Computed values

* trigonal MgRaPH (P3m1, No. 156): r2SCAN cell volume (4 atoms) 91.45 Å³, volume per atom 22.86 Å³
* tetragonal Al2ZnPt2 (P4/mbm, No. 127): r2SCAN volume of the unit cell (Z = 2) 152.8 Å³
* rhombohedral AlScN2 (R-3m, No. 166): LDA volume of the unit cell (hexagonal axes, 12 atoms) 113.8 Å³
* trigonal VTi2 (P-3m1, No. 164): PBEsol unit cell volume 45.66 Å³, number of formula units Z 1, volume per atom 15.22 Å³
* trigonal GaB2As3 (P3m1, No. 156): HSE06 unit cell volume (Z = 1) 98.79 Å³
* orthorhombic NbCu3Se2S2 (Cmm2, No. 35): PBE volume of the conventional unit cell (16 atoms) 357.4 Å³
* cubic Al2MnV (F-43m, No. 216): LDA unit-cell volume 196.7 Å³, number of atoms in the cell 16
* tetragonal HgAgCuSiTe4 (I-4, No. 82): OFR2 volume of the conventional unit cell (Z = 2) 463.7 Å³
* marcasite FeTe2: PBEsol volume of the unit cell (6 atoms) 122.2 Å³, volume per atom 20.37 Å³
* rhombohedral V2Ba3Se8 (R-3m, No. 166): r²SCAN+rVV10 conventional cell volume (hexagonal axes, Z = 3) 1142 Å³
* YAgSeTe (C2/m): r2SCAN conventional cell volume (Z = 4) 437.2 Å³
* orthorhombic Y4Sb3Te5 (Pmm2, No. 25): r²SCAN+rVV10 conventional cell volume 338.4 Å³, number of formula units Z 1
* orthorhombic PbAgPt (Imma, No. 74): LDA volume of the conventional unit cell 230.3 Å³, number of atoms in the cell 12, volume per atom 19.19 Å³
* trigonal OsWKO6 (P312, No. 149): PBEsol volume of the conventional unit cell 139.4 Å³, number of formula units Z 1, volume per atom 15.49 Å³
* trigonal Zn4HgCdS6 (P3m1, No. 156): PBEsol unit cell volume (12 atoms) 253.5 Å³, volume per atom 21.13 Å³
* orthorhombic AlAu2BaGe (F222, No. 22): PET-OMat-S (machine-learned potential) unit-cell volume 474.0 Å³, number of atoms in the cell 20, volume per atom 23.70 Å³